With r2SCAN with HSE06 band edges, we obtain for zircon-type LuO4V [I41/amd] (remark: only lower bounds) a depth of the n-type pinning level below EC of -0.82 eV.

Calculations on Cs3Al2Sb3 [P21/m] with r2SCAN+rVV10 with HSE06 band edges yield a depth of the n-type pinning level below EC of -0.32 eV.